Ca2MgZn3Sn4 [P-4m2] / r²SCAN / shear modulus 23.9 GPa / Young's modulus 62.4 GPa / Poisson ratio 0.30 / density 5.35 g/cm³ / hydrostatic bulk modulus 53.0 GPa / universal anisotropy index 0.60
YAg<sub>6</sub>F<sub>12</sub> [R-3] / r²SCAN / elastic constant (C15) -2.5 GPa
NbVC<sub>2</sub> [R-3m] / r²SCAN / nearest neighbours (V–C) 2.12 Å / nearest neighbours (Nb–C) 2.21 Å
Sr<sub>2</sub>NiGe<sub>3</sub> [Fmmm], (111) slab / RPBE (remark: on (111), next to Ge and Sr) / barrier to splitting adsorbed N2 in RPBE 2.53 eV / barrier to splitting gaseous N2 in RPBE 2.42 eV / energy of N2's fragments side by side in RPBE 1.42 eV / transition-state energy for splitting N2 in RPBE 2.415 eV
melilite-type Sr<sub>2</sub>ZnSi<sub>2</sub>O<sub>7</sub>, phosphorus atom occupying a silicon lattice site, in the growth that favours it most / r²SCAN with HSE06 band edges / formation energy with Fermi level at valence band top (charge +1) -2.92 eV / formation energy with Fermi level at valence band top (charge -1) 7.07 eV
Ba<sub>2</sub>IrPt<sub>3</sub>Sn<sub>4</sub> [P-4m2] / r²SCAN / states at the Fermi level 0.56 per eV per atom
AgInSiS<sub>4</sub> [I-4], (101) slab / r²SCAN (remark: may be polar) / surface energy 0.52 J/m²
MgMnBr<sub>6</sub> [P-31m] / r²SCAN+U+rVV10 / energy of formation -0.98 eV per atom